First-principles data

Formula	Space group	Theory	Result
Ga2In2NAs3	No. 8	PBE0	volume of the conventional unit cell 349.8 Å³; number of atoms in the cell 16
GaIn3NAs3	No. 156	r²SCAN+SOC	volume of the conventional unit cell 188.4 Å³; number of atoms in the cell 8; volume per atom 23.55 Å³
Au2Cd4Pd	No. 115	PBEsol	volume of the conventional unit cell (Z = 1) 136.0 Å³
Ga2Au8Mg	No. 12	PBEsol	volume of the conventional unit cell (Z = 2) 369.4 Å³
In3P2As	No. 21	LDA	volume of the conventional unit cell (24 atoms) 612.8 Å³; volume per atom 25.53 Å³
H2SiO2	No. 178	r²SCAN	volume of the conventional unit cell (30 atoms) 325.8 Å³
Ga6Gd	No. 125	r²SCAN	volume of the conventional unit cell 266.7 Å³; number of atoms in the cell 14
InHf3	No. 160	r²SCAN	volume of the conventional unit cell (hexagonal axes, Z = 3) 268.8 Å³
TiMg2ON2	No. 164	r²SCAN	volume of the conventional unit cell 57.60 Å³; number of atoms in the cell 6
GaGd4SbS9	No. 41	r²SCANh	volume of the conventional unit cell (Z = 8) 2707 Å³
BiAsO3	No. 198	HSE06	volume of the conventional unit cell 353.4 Å³; number of formula units Z 4
InScSe2	No. 194	r²SCAN	volume of the conventional unit cell (Z = 2) 203.1 Å³
RhSmSr3O6	No. 167	r²SCAN	volume of the conventional unit cell (hexagonal axes) 955.0 Å³; number of atoms in the cell 66
Mo2TiN4	No. 8	r²SCAN	volume of the conventional unit cell 147.3 Å³; number of formula units Z 2; volume per atom 10.52 Å³
Ag2CuLiCl4	No. 121	PET-OMAD-S (machine-learned potential)	volume of the conventional unit cell (16 atoms) 354.0 Å³
ZnAu2Ga	P63/mmc	vdW-DF3-opt2	volume of the conventional unit cell 140.6 Å³; number of formula units Z 2; volume per atom 17.58 Å³
Ag3Al2GaSe6	C2	r²SCAN	volume of the conventional unit cell 592.0 Å³; number of atoms in the cell 24
4H-SiC	P63mc	r²SCAN	volume of the conventional unit cell 82.56 Å³; number of atoms in the cell 8
LaPo	No. 225	r²SCAN	volume of the conventional unit cell 293.7 Å³; number of formula units Z 4; volume per atom 36.71 Å³
Al4ZnAs4Te	No. 160	MACE-MPA-0 (machine-learned potential)	volume of the conventional unit cell (hexagonal axes, Z = 3) 733.7 Å³
Ta2ZrC	No. 65	MACE-MPA-0 (machine-learned potential)	volume of the conventional unit cell (8 atoms) 130.5 Å³
GaS	No. 166	LDA	volume of the conventional unit cell (hexagonal axes, Z = 6) 247.6 Å³; volume per atom 20.63 Å³
fluorite CaF2	-	r²SCAN+rVV10	volume of the conventional unit cell 159.0 Å³; number of formula units Z 4
InScO3	No. 161	r²SCAN	volume of the conventional unit cell (hexagonal axes, Z = 6) 366.8 Å³